Computed values

We ran PBEsol+SOC on Sr4Po3S (space group Pm-3m) and found that its conventional cell volume is 288.8 Å³ and its number of atoms in the cell is 8.

We ran PET-OMat-S (machine-learned potential) on Ti4CoCu3 (space group Pmm2) and found that its conventional cell volume (8 atoms) is 112.7 Å³.